DFT results

Task: estimate the r2SCAN result for YNb₄Fe₈ (space group P6/mmm).
Answer: volume of the conventional unit cell (Z = 1) 192.0 Å³

Task: estimate the r2SCAN result for LiPaO₃ (space group Cmcm).
Answer: volume of the conventional unit cell 230.0 Å³, number of atoms in the cell 20 and volume per atom 11.50 Å³

Q: What does r2SCAN give for Nb (columbium) (space group Fddd)?
A: The volume of the conventional unit cell is 146.8 Å³ and the number of atoms in the cell is 8.

Q: What does r2SCAN give for NaTl-type LiCd (space group Fd-3m)?
A: The volume of the conventional unit cell is 297.0 Å³, the number of formula units Z is 8 and the volume per atom is 18.56 Å³.

Q: What does LDA give for PtPd3 (space group Cmmm)?
A: The volume of the conventional unit cell is 114.6 Å³ and the number of atoms in the cell is 8.

Task: estimate the PBEsol result for Ca₂LaTaO₆ (space group C2/m).
Answer: volume of the conventional unit cell (Z = 2) 281.4 Å³ and volume per atom 14.07 Å³

Q: What does r2SCAN give for TmMg4Ir4 (space group I4/m)?
A: The volume of the conventional unit cell (18 atoms) is 309.8 Å³.

Task: estimate the r2SCAN result for PbCNi₃ (space group Pm3̄m).
Answer: volume of the conventional unit cell 60.10 Å³ and number of formula units Z 1

Task: estimate the PBEsol result for YInGa2O6 (space group R3).
Answer: volume of the conventional unit cell (hexagonal axes) 351.7 Å³ and number of atoms in the cell 30

Task: estimate the LDA result for ordered Zr₀.₅Ti₀.₅N (space group P4/mmm).
Answer: volume of the conventional unit cell 41.74 Å³ and number of atoms in the cell 4

Task: estimate the HSE06 result for LaPd₂SbAs (space group Cmcm).
Answer: volume of the conventional unit cell 421.9 Å³ and number of atoms in the cell 20

Q: What does HSE06 give for HfSnO₃ (space group Pbam)?
A: The volume of the conventional unit cell (Z = 8) is 564.8 Å³.